Computed values

β-WB was studied in r2SCAN, where its mean interband ε2 from 800 to 2500 nm equals 32.
Within r2SCAN, Mn4AuGaC2 [P-6m2] is found to have a mean interband ε2 from 800 to 2500 nm of 49.
Within r2SCAN, Nb3B2 [P4/mbm] is found to have a mean interband ε2 from 800 to 2500 nm of 36.
Within r2SCAN, Sc6AsP3S2 [C2/m] is found to have a mean interband ε2 from 800 to 2500 nm of 2.3.
MnIrSi [P-62m] was studied in r2SCAN, where its mean interband ε2 from 800 to 2500 nm equals 25.
Ti2Mo2C3 [C2/m] was studied in r2SCAN, where its mean interband ε2 from 800 to 2500 nm equals 34.
Within r2SCAN, La2Cu2SnGe [P-6m2] is found to have a mean interband ε2 from 800 to 2500 nm of 24.
HoV6Sn6 [P6/mmm] was studied in r2SCAN, where its mean interband ε2 from 800 to 2500 nm equals 38.
EuIr2Si2 [I4/mmm] was studied in r2SCAN, where its mean interband ε2 from 800 to 2500 nm equals 30.
Within r2SCAN, YSc4Zn5 [P4/mmm] is found to have a mean interband ε2 from 800 to 2500 nm of 12.
Within r2SCAN, ZrTa2Ir2Ga2 [R-3m] is found to have a mean interband ε2 from 800 to 2500 nm of 33.
Within r2SCAN, Sr2Au4ZnGe3 [P-4m2] is found to have a mean interband ε2 from 800 to 2500 nm of 28.